Computed values

Task: estimate the r2SCAN+rVV10 result for monoclinic La6Sb3As2P (space group No. 12).
Answer: elastic stiffness C11 145 GPa, elastic stiffness C12 23.7 GPa, elastic stiffness C13 25.8 GPa, elastic stiffness C22 111 GPa, elastic stiffness C23 57.9 GPa and elastic stiffness C33 110 GPa

Task: estimate the r2SCAN+rVV10 result for the (10-5) surface of As2O3 (space group P21) (ending in O over AsO2, from the bulk band edges).
Answer: surface EA 3.07 eV

Task: estimate the r2SCAN meta-GGA result for Sr2Hf3O8 (space group C2/m).
Answer: frequency of the most intense IR-active phonon 279 1/cm, integrated molar absorption coefficient of the strongest IR band 2721 km/mol, ΣI_IR 10612 km/mol and maximum polar-mode LO frequency ω_LO 659 1/cm

Q: What does r2SCAN meta-GGA give for monoclinic SrMg3Pt2 (space group No. 12)?
A: The formation energy per atom is -0.73 eV atom⁻¹.

Q: What does r2SCAN meta-GGA give for tetragonal MnPdAu2 (space group No. 123)?
A: The largest on-site spin moment (sphere-integrated) is 4.36 Bohr magnetons.

Task: estimate the HSE06 hybrid DFT result for a fluorine–chlorine defect pair (F_O–Cl_O) in m-zirconium oxide (remark: the host may rearrange around Cl_O(+3)).
Answer: pairing energy (Cl_O³⁺ + F_O⁺ → (Cl_O-F_O)⁴⁺, positive = bound) -0.44 eV

Q: What does HSE06 hybrid DFT give for KMgAlF6 (space group Imma)?
A: The calculated energy band gap is 8.72 eV.

Q: What does TM give for rhombohedral ordered Mg0.4Zn0.6Se (space group No. 160)?
A: The electron effective mass m* is 0.15 m₀.

Q: What does r2SCAN meta-GGA give for the (100) face of cubic PdSnS (space group No. 198)?
A: The surface energy σ is 0.71 J/m2.

Q: What does r2SCAN+U give for monoclinic SrFe2O4 (space group No. 14)?
A: The minimum Fe–O interatomic distance is 1.83 Å and the minimum Sr–O interatomic distance is 2.42 Å.

Task: estimate the PET-OMAD-S (machine-learned potential) result for BeZnCd4Se6 (space group Cm).
Answer: frequency of the lowest Γ-point optical mode (negative values denote imaginary frequencies) 40.02 1/cm

Q: What does r2SCAN meta-GGA give for monoclinic VFe5Ni6 (space group No. 12)?
A: The vanadium 3d occupation number per atom is 3.9, the mean energy of the filled vanadium 3d states measured from the Fermi level is -2.55 eV, the iron 3d occupation number per atom is 6.7, the mean energy of the filled iron 3d states measured from the Fermi level is -3.07 eV, the nickel 3d occupation number per atom is 8.8 and the mean energy of the filled nickel 3d states measured from the Fermi level is -2.39 eV.

Q: What does r2SCAN meta-GGA give for Ti3AuH3 (space group Pm-3n)?
A: The shear modulus is 82.3 GPa, the Young modulus is 209 GPa, the lateral contraction ratio ν is 0.27, the crystal density is 7.80 g cm⁻³, the incompressibility K is 151 GPa and the universal anisotropy index A^U is 0.32.

Q: What does r2SCAN meta-GGA give for the (211) surface of inverse spinel Mg2SnO4 (space group Imma)?
A: The surface energy σ is 1.53 J/m2.

Task: estimate the BEEF-vdW result for In6AlSb7 (space group R3m) (+1.5% uniaxial strain along [1-100]).
Answer: strain energy per atom 1.257 meV per atom and tension-positive uniaxial stress 0.750 GPa

Task: estimate the HSE06 hybrid DFT result for monoclinic ordered CuBr1.5Cl0.5 (space group No. 12).
Answer: calculated smallest direct gap 2.14 eV

Task: estimate the r2SCAN meta-GGA result for hexagonal ZrRhSn (space group No. 189).
Answer: electronic density of states at the Fermi level N(E_F) 0.22 per eV per atom

Task: estimate the r2SCAN meta-GGA result for tetragonal Y2ScPt9 (space group No. 123).
Answer: ħω_p 4.51 eV, Fermi velocity v_F (rms) 4.14 ×10⁵ m/s, ρλ 11.6 ×10⁻¹⁶ Ω m², lowest free-carrier plasma energy 4.22 eV, maximum Drude plasma frequency 4.65 eV and resistivity scaling figure of merit ρλ for the best axis 11.0 ×10⁻¹⁶ Ω m²

Task: estimate the r2SCAN meta-GGA result for rhombohedral MnCo2Zn2 (space group No. 166).
Answer: electronic density of states at the Fermi level N(E_F) 0.48 per eV per atom

Task: estimate the r2SCAN meta-GGA result for BaSrZn2O2Te2 (space group P3m1).
Answer: root mean square atomic displacement (O, ∥ c, 298 K) 0.102 Å, r.m.s. amplitude of thermal vibration of O transverse to the c-axis at T = 298 K 0.110 Å, root mean square atomic displacement (Te, ∥ c, 298 K) 0.098 Å and r.m.s. amplitude of thermal vibration of Te transverse to the c-axis at T = 298 K 0.102 Å

Task: estimate the LAK result for hexagonal Zr3Ir2PdAl3 (space group No. 189).
Answer: volume 17.9 Å^3/atom

Task: estimate the r2SCAN+rVV10 result for PbClF(001) [P4/nmm] on top of Ge2As2Te5(0001) [P-3m1].
Answer: W_sep 0.23 J/m2, smallest cross-interface atomic separation 3.55 Å and dipole-induced potential shift at the interface 0.08 eV

Task: estimate the r2SCAN meta-GGA result for TaFe2Ru (space group P4mm).
Answer: ħω_p 2.67 eV, Fermi velocity v_F (rms) 3.97 ×10⁵ m/s, ρλ 29.8 ×10⁻¹⁶ Ω m², lowest free-carrier plasma energy 2.55 eV, maximum Drude plasma frequency 2.72 eV and resistivity scaling figure of merit ρλ for the best axis 28.1 ×10⁻¹⁶ Ω m²

Q: What does HSEsol give for ZnAl2GeN4 (space group I-42m)?
A: The formation energy per atom is -0.97 eV atom⁻¹.